{"compound": "Cu3K3P2", "space_group": "Cmcm", "method": "r2SCAN+rVV10", "remark": "without LO-TO splitting", "highest-frequency Γ mode without LO–TO splitting [cm-1]": 381}
{"compound": "CsAsS2", "space_group": "Cc", "method": "hybrid DFT (HSE06)", "computed minimum vertical gap between the valence and conduction bands [eV]": 3.50}
{"compound": "CaK2F4", "space_group": "I4/mmm", "method": "SevenNet-l3i5 (machine-learned potential)", "bulk modulus B [GPa]": 36}
{"compound": "Sc5GaN6", "space_group": "P3m1", "system": "on the lattice of In5GaN6", "method": "hybrid DFT (HSE06)", "computed Eg [eV]": 3.25}